| formula | symmetry | system | theory | remark | result |
|---|---|---|---|---|---|
| Tl₂Cu₃FeTe₄ | #21 | - | r2SCAN+rVV10 | - | electron DOS mass m_de 0.54 m0; effective conduction band density of states (300 K) 9.9e+18 cm^-3; energy offset of the next same-spin conduction band 0.35 eV; hole effective mass m_h* 0.81 m0; DOS effective mass m*_DOS (holes) 2.6 m0; N_v at 300 K 1.1e+20 cm^-3 |
| Co2Pd3CuZn6 | P-3m1 | (11-20) surface | GGA-PBEsol | - | E_vac − E_F 4.81 eV |
| SnSiGe2 | Pmm2 | neutral Sn-on-Si antisite (site 3 of 3), 32-atom cell | LDA | doubtful: the k-points may have missed a band edge, or a crossing of bands | calculated E_gap (HOMO-LUMO) 0.123 eV |
| Rb₃LiCe₂O₆ | #12 | - | r²SCAN | - | cell volume per atom 17.4 Å³ per atom |